{"compound": "Y11Pd4Al9", "space_group": "Cmmm", "method": "r²SCAN", "average Y Bader charge [e]": 1.48, "average Pd Bader charge [e]": -1.84, "average Al Bader charge [e]": -0.99}
{"compound": "Ca2YZn3", "space_group": "P4/mmm", "method": "r²SCAN", "average Ca Bader charge [e]": 1.29, "average Y Bader charge [e]": 1.48, "average Zn Bader charge [e]": -1.35}
{"compound": "ScMgPd2Ga2", "space_group": "P-3m1", "method": "r²SCAN", "average Sc Bader charge [e]": 1.58, "average Mg Bader charge [e]": 1.60, "average Pd Bader charge [e]": -1.36, "average Ga Bader charge [e]": -0.22}
{"compound": "Ir3MnLa2As4", "space_group": "P-4m2", "method": "r²SCAN", "average La Bader charge [e]": 1.60, "average Mn Bader charge [e]": 0.75, "average Ir Bader charge [e]": -0.87, "average As Bader charge [e]": -0.34}
{"compound": "Bi2ScNaK2", "space_group": "Ibam", "method": "r²SCAN+rVV10", "average K Bader charge [e]": 0.76, "average Na Bader charge [e]": 0.77, "average Sc Bader charge [e]": 1.50, "average Bi Bader charge [e]": -1.89}
{"compound": "Rh5CoV6", "space_group": "Immm", "method": "r²SCAN", "average V Bader charge [e]": 1.02, "average Co Bader charge [e]": -0.60, "average Rh Bader charge [e]": -1.10}
{"compound": "AlGa5Ti6", "space_group": "C2/m", "method": "r²SCAN", "average Ti Bader charge [e]": 0.92, "average Ga Bader charge [e]": -1.06, "average Al Bader charge [e]": -0.21}
{"compound": "Mg3Rh2Zn4", "space_group": "C2/m", "method": "r²SCAN", "average Mg Bader charge [e]": 1.56, "average Rh Bader charge [e]": -1.61, "average Zn Bader charge [e]": -0.37}